Computed values

compound  space group  theory  anisotropic Migdal–Eliashberg critical temperature Tc (r²SCAN, SOC-corrected where applicable) [K]
hexagonal Sc3InN2  P63/mmc  anisotropic Eliashberg theory in r²SCAN  0.1
orthorhombic Y3ZrN4  Cmmm  anisotropic Eliashberg theory in r²SCAN  0.7